DFT results

DFT (PBEsol) run on La2GaZn2Ge (P-6m2) finished: volume of the unit cell = 135.7 Å³, number of formula units Z = 1
r2SCAN meta-GGA run on Rb4PbO4 (P-1) finished: volume of the unit cell = 421.6 Å³, number of formula units Z = 2
HSE06 hybrid DFT run on CsNaS (P42/mmc) finished: volume of the unit cell (Z = 2) = 220.5 Å³
DFT (PBEsol) run on SnGeSb4Te8 (Cm) finished: volume of the unit cell = 900.0 Å³, number of formula units Z = 2
r2SCAN+D3(BJ) run on C20H12I2N4O4 (Cc) finished: volume of the unit cell (168 atoms) = 1937 Å³
DFT (PBEsol) run on La4Ti2Zn2Bi3AsO4 (Fmm2) finished: volume of the unit cell = 1336 Å³, number of atoms in the cell = 64
PET-MAD-S 1.6 (machine-learned potential) run on LaPtPdIn (P-6m2) finished: volume of the unit cell = 175.6 Å³, number of atoms in the cell = 8
HSE06 hybrid DFT run on Ru3As10P2 (P-1) finished: volume of the unit cell (Z = 1) = 273.0 Å³
MACE-MPA-0 (machine-learned potential) run on barite-type barium selenate finished: volume of the unit cell (Z = 4) = 400.3 Å³
r2SCAN meta-GGA run on delafossite CuInO2 (R-3m) finished: volume of the unit cell (hexagonal axes) = 164.0 Å³, number of formula units Z = 3
vdW-DF3-opt2 run on BiGaO3 (Cm) finished: volume of the unit cell (Z = 2) = 131.4 Å³
DFT (PBE) run on Al4P2BiSb (Pmm2) finished: volume of the unit cell (8 atoms) = 206.3 Å³, volume per atom = 25.79 Å³